Computed values

[r2SCAN] HfCr₂CP [Cmcm, orthorhombic]: main component Vzz of the EFG tensor at Hf = 11.8 ×10²¹ V/m², hafnium electric field gradient (EFG) asymmetry parameter = 0.06, Hf quadrupolar coupling constant CQ (absolute value) = 963 MHz, highest Hf NQR frequency = 206 MHz, main component Vzz of the EFG tensor at Cr = -2.76 ×10²¹ V/m², chromium electric field gradient (EFG) asymmetry parameter = 0.65
[r2SCAN] ZrMnCuSi₂ [I4̄m2, tetragonal]: main component Vzz of the EFG tensor at Si = -1.51 ×10²¹ V/m², silicon electric field gradient (EFG) asymmetry parameter = 0.03
[r2SCAN+rVV10] TlSn5Br12 [C2/m]: main component Vzz of the EFG tensor at Tl = 5.38 ×10²¹ V/m², thallium electric field gradient (EFG) asymmetry parameter = 0.03
[r2SCAN] Ca₂Zn₂Ga [C2/m, monoclinic]: main component Vzz of the EFG tensor at Ga = 5.50 ×10²¹ V/m², gallium electric field gradient (EFG) asymmetry parameter = 0.10, Ga quadrupolar coupling constant CQ (absolute value) = 22.7 MHz, highest Ga NQR frequency = 11.4 MHz
[r2SCAN] Ni₂B [C2/m, monoclinic]: main component Vzz of the EFG tensor at B = 0.37 ×10²¹ V/m², boron electric field gradient (EFG) asymmetry parameter = 0.43, B quadrupolar coupling constant CQ (absolute value) = 0.358 MHz, highest B NQR frequency = 0.185 MHz
[r2SCAN+rVV10] VTeI [P2₁/m, monoclinic]: main component Vzz of the EFG tensor at I = -11.3 ×10²¹ V/m², iodine electric field gradient (EFG) asymmetry parameter = 0.95, I quadrupolar coupling constant CQ (absolute value) = 188 MHz, highest I NQR frequency = 50.2 MHz
[r2SCAN] Ca₄Au₅In [P4/mmm, tetragonal]: main component Vzz of the EFG tensor at In = -3.34 ×10²¹ V/m², indium electric field gradient (EFG) asymmetry parameter = 0.00, In quadrupolar coupling constant CQ (absolute value) = 62.3 MHz, highest In NQR frequency = 10.4 MHz
[r2SCAN] ordered PtIn₀.₅Ga₁.₅ [Pmc2₁, orthorhombic]: main component Vzz of the EFG tensor at In = 4.12 ×10²¹ V/m², indium electric field gradient (EFG) asymmetry parameter = 0.34, In quadrupolar coupling constant CQ (absolute value) = 76.9 MHz, highest In NQR frequency = 12.7 MHz
[r2SCAN] MgZr₃N [Pmmm, orthorhombic]: main component Vzz of the EFG tensor at Mg = 1.59 ×10²¹ V/m², magnesium electric field gradient (EFG) asymmetry parameter = 0.32, Mg quadrupolar coupling constant CQ (absolute value) = 7.63 MHz, highest Mg NQR frequency = 2.24 MHz, main component Vzz of the EFG tensor at N = -1.89 ×10²¹ V/m², nitrogen electric field gradient (EFG) asymmetry parameter = 0.32
[r2SCAN+rVV10] RaSbO₂At [Cmcm, orthorhombic]: main component Vzz of the EFG tensor at Ra = -10.3 ×10²¹ V/m², radium electric field gradient (EFG) asymmetry parameter = 0.59, main component Vzz of the EFG tensor at Sb = -25.9 ×10²¹ V/m², antimony electric field gradient (EFG) asymmetry parameter = 0.33, Sb quadrupolar coupling constant CQ (absolute value) = 340 MHz, highest Sb NQR frequency = 99.8 MHz
[r2SCAN] Cu₂Zn₃Al [Fddd, orthorhombic]: main component Vzz of the EFG tensor at Cu = -0.62 ×10²¹ V/m², copper electric field gradient (EFG) asymmetry parameter = 0.46, Cu quadrupolar coupling constant CQ (absolute value) = 3.30 MHz, highest Cu NQR frequency = 1.71 MHz, main component Vzz of the EFG tensor at Al = -0.46 ×10²¹ V/m², aluminum electric field gradient (EFG) asymmetry parameter = 0.57
[r2SCAN] Sc12Co6Te [Im-3]: main component Vzz of the EFG tensor at Sc = -3.02 ×10²¹ V/m², scandium electric field gradient (EFG) asymmetry parameter = 0.60, Sc quadrupolar coupling constant CQ (absolute value) = 16.0 MHz, highest Sc NQR frequency = 3.31 MHz, main component Vzz of the EFG tensor at Co = 5.22 ×10²¹ V/m², cobalt electric field gradient (EFG) asymmetry parameter = 0.74